First-principles data

Task: estimate the DFT-r2SCAN result for a (001)-oriented surface of praseodymium orthoarsenate in I41/a (remark: 4f levels left out).
Answer: surface ionization energy 7.3 eV

Task: estimate the r2SCAN+rVV10 result for Rb3Bi2USe6 (rubidium bismuth uranium selenide) in C2/m.
Answer: max. atomic-sphere spin moment m_s 2.70 μ_B

Task: estimate the DFT-r2SCAN result for K2Pt(IO3)6 in R-3.
Answer: heat of formation -0.6 eV/atom

Task: estimate the DFT-r2SCAN result for SrRh3Si2 in P6/mmm.
Answer: stiffness matrix element C11 258 GPa, stiffness matrix element C12 70.1 GPa, stiffness matrix element C13 123 GPa, stiffness matrix element C33 299 GPa and stiffness matrix element C44 90.8 GPa

Q: What does SevenNet-0 (machine-learned potential) give for In2Tl2Al3P7 (indium thallium aluminum phosphide) in R3m?
A: The lowest ω_opt(Γ) (< 0 if imaginary) is 28.45 cm-1.

Q: What does r2SCAN+rVV10 give for a small electron polaron in digallium pentatelluride in Cmc21 (remark: no self-trapped carrier was found)?
A: The energy gain of the trapped state over the delocalized state is 0.00 eV.

Q: What does r2SCAN+U give for Y18MgMo5O36 (yttrium magnesium molybdenum oxide) in P3 (remark: the magnetic order is undecided)?
A: The largest site-resolved magnetic moment is 1.81 μ_B, the net magnetization is 0.03 T and the energy advantage of parallel spin alignment over the best alternative arrangement is 0.0 meV per magnetic atom.

Task: estimate the r2SCAN+rVV10 result for C12H8CdN10S2 in Aea2.
Answer: mean Bader effective charge Q_B of Cd 1.36 e, mean Bader effective charge Q_B of C 0.71 e, mean Bader effective charge Q_B of N -1.14 e, mean Bader effective charge Q_B of H 0.15 e and mean Bader effective charge Q_B of S 0.19 e

Task: estimate the DFT-r2SCAN result for spinel tricobalt tetraselenide.
Answer: rms vibrational amplitude of cobalt along a single axis at T = 298 K 0.073 Å and rms vibrational amplitude of selenium along a single axis at T = 298 K 0.073 Å

Q: What does r2SCAN+rVV10 give for a film of F-43m GaSb (110) on F-43m TiNiSn (110)?
A: The work of separation is 2.57 J/m^2, the minimum distance across the interface d_min is 2.48 Å and the interfacial dipole energy is -0.27 eV.

Task: estimate the r2SCAN+rVV10 result for C16H17BrClNO2 in P-1.
Answer: density of states effective mass for electrons 5.8 m₀, 300 K effective density of conduction-band states N_C 3.5e+20 cm^-3, spacing of the two lowest CBs 0.00 eV, effective mass (holes) 27 m₀, hole density-of-states effective mass 12 m₀ and VB effective density of states at 300 K 1e+21 cm^-3

Q: What does DFT-r2SCAN give for intermetallic LaNiPdGa2 in P4/nmm?
A: The plasma energy is 4.04 eV, the root-mean-square Fermi velocity is 3.61 ×10⁵ m/s, the product of electrical resistivity ρ and carrier mean free path λ is 12.0 ×10⁻¹⁶ Ω m², the lowest plasma frequency ω_p is 2.76 eV, the largest intraband plasma frequency is 4.54 eV and the best-axis ρλ is 9.32 ×10⁻¹⁶ Ω m².

Q: What does HISS give for ScAlN2 (scandium aluminum nitride) in Cm (at the lattice parameters of ScGaN2)?
A: The lowest ω_opt(Γ) (< 0 if imaginary) is 166.0 cm-1.

Task: estimate the DFT-r2SCAN result for orthorhombic perovskite RhSrO3.
Answer: density 6.53 g/cc, energy above the convex hull of competing phases 20 meV atom⁻¹, E_coh per atom 4.97 eV/atom and N(E_F) 0.41 per eV per atom

Task: estimate the HSE06+D3(BJ) result for a sheet of In2Sb2Se3Te3 in P1 (1 layer).
Answer: D(E) averaged from about 0.2 eV below to about 0.2 eV above E_F 0.269 states/eV per atom

Task: estimate the DFT-r2SCAN result for intermetallic Sr2PtAg in P21/m.
Answer: reflectivity at 450 nm 39 %, reflectivity at 550 nm 46 %, reflectivity at 633 nm 52 % and reflectivity at 650 nm 51 %

Q: What does DFT-r2SCAN give for Mg2CdZn2S5 (magnesium cadmium zinc sulfide) in I-4m2?
A: The magnesium phonon band centre is 266 cm-1, the cadmium phonon band centre is 100 cm-1, the zinc phonon band centre is 144 cm-1 and the sulfur phonon band centre is 253 cm-1.

Q: What does DFT-HSE06 give for TiZrHfBa3O9 in P3m1 (ε_biax = +1% in the (0001) plane)?
A: The calculated E_g^dir is 4.233 eV, the total energy per atom referenced to zero strain is 2.997 meV atom⁻¹ and the average in-plane normal stress (+ tensile, − compressive) is 3.413 GPa.

Task: estimate the DFT-r2SCAN result for SrPb3S4 (strontium lead sulfide) in R-3m.
Answer: G 32 GPa and modulus of elasticity in tension 81 GPa

Q: What does DFT-r2SCAN give for intermetallic FeAgGa in P4/nmm?
A: The Fe 3d contribution to N(E_F) in states per eV per Fe atom is 0.37, the Ag 4d contribution to N(E_F) in states per eV per Ag atom is 0.042, the Ga 4s contribution to N(E_F) in states per eV per Ga atom is 0.071 and the Ga 4p contribution to N(E_F) in states per eV per Ga atom is 0.22.

Q: What does r2SCAN shifted to the HSE06 gap give for intermetallic Ti2NiPdSn2 in Pm?
A: The calculated absorption edge offset above E_g is 0.72 eV, the E_onset (direct absorption, α = 10/μm) is 1.38 eV, the linear absorption coefficient (direct transitions, 589 nm) is 75 per μm and the ideal PCE at 0.5 μm absorber thickness (direct transitions only) is 7.4 %.

Q: What does MACE-MPA-0 (machine-learned potential) give for Co2ZrSi2 (cobalt zirconium silicide) in I4/mmm (ε_biax = +1.5% in the (100) plane)?
A: The total energy per atom referenced to zero strain is 6.811 meV atom⁻¹ and the average in-plane normal stress (+ tensile, − compressive) is 5.153 GPa.

Task: estimate the r2SCAN shifted to the HSE06 gap result for PbPdNpO6 (lead palladium neptunium oxide) in P-31c.
Answer: calculated absorption edge offset above E_g 0.06 eV, E_onset (direct absorption, α = 10/μm) 2.64 eV, linear absorption coefficient (direct transitions, 589 nm) 0.00 per μm and ideal PCE at 0.5 μm absorber thickness (direct transitions only) 14.2 %

Task: estimate the PET-MAD-S 1.6+D3(BJ) (machine-learned potential) result for Rb2GeCl2Br4 in C2/m (remark: doubtful).
Answer: incompressibility 17 GPa